Calculated properties

Task: estimate the HSE06 result for NpO5C [Imm2].
Answer: theoretical electronic band gap 3.54 eV

Q: What does HSE06 give for the Ti-Rh compound TiRh3 [P6_3/mmc]?
A: The theoretical electronic band gap is 0.00 eV.
When TiRh3 (Pm-3m) is measured, the band gap is 0 eV (a metal, no gap).

Q: What does r2SCAN give for the silver manganese telluride AgMnTe2 [R-3m]?
A: The theoretical electronic band gap is 0.00 eV.

Task: estimate the HSE06 result for the rubidium terbium oxide RbTbO2 [R-3m] (remark: 4f levels left out).
Answer: theoretical electronic band gap 5.04 eV

Q: What does HSE06 give for Ra2YV3O8 [Cmmm]?
A: The theoretical electronic band gap is 1.18 eV.

Q: What does HSE12s give for a (110)-oriented surface of ordered W0.625Mo0.375 [P4/mmm] (6.7 Å film)?
A: The theoretical electronic band gap is 0.00 eV.

Task: estimate the HSE06+D3 result for a 2D form of SiS2 (two layers, parallel, S over S).
Answer: theoretical electronic band gap 2.24 eV

Q: What does HSE06 give for the rubidium sodium aluminum hydride RbNa2AlH6 [R3]?
A: The theoretical electronic band gap is 3.67 eV.

Task: estimate the ωB97X result for ScB3N4 [Cm].
Answer: theoretical electronic band gap 6.35 eV

Task: estimate the r2SCAN result for the barium zinc fluoride Ba2ZnF6 [I4/mmm].
Answer: theoretical electronic band gap 5.71 eV

Q: What does HSE06 give for CsIrTaO6 [Imma]?
A: The theoretical electronic band gap is 1.41 eV.

Task: estimate the HSE06 result for the lanthanum bismuth selenide LaBiSe3 [P2_1/m].
Answer: theoretical electronic band gap 1.47 eV

Task: estimate the HSE06 result for the lithium scandium hafnium nitride Li2ScHfN3 [P2_1/c].
Answer: theoretical electronic band gap 2.39 eV

Task: estimate the an optimally tuned hybrid with spin-orbit coupling result for ordered CdGeAs0.5P1.5 [C2].
Answer: theoretical electronic band gap 1.31 eV

Q: What does HSE06 give for CdCuAgSiS4 [I-4]?
A: The theoretical electronic band gap is 2.12 eV.

Q: What does HSE06 give for the (110) surface of Ti3Nb2Ru5 [P4/mmm] (6.5 Å film)?
A: The theoretical electronic band gap is 0.00 eV.